Simulation summary

* YIn<sub>2</sub>GaO<sub>6</sub> [No. 187]: PBE minimum optical phonon frequency ω<sub>min</sub> at the Γ point (imaginary modes negative) 53.10 cm⁻¹
* In3P2As [I-4m2]: GFN1-xTB (tight binding) minimum optical phonon frequency ω<sub>min</sub> at the Γ point (imaginary modes negative) 36.90 cm⁻¹
* Lu [P63/mmc], +1% biaxial strain in the (0001) plane: MACE-MPA-0 (machine-learned potential) minimum optical phonon frequency ω<sub>min</sub> at the Γ point (imaginary modes negative) 53.21 cm⁻¹
* Ga<sub>2</sub>AlBN<sub>4</sub> [No. 6]: PBEsol minimum optical phonon frequency ω<sub>min</sub> at the Γ point (imaginary modes negative) 161.9 cm⁻¹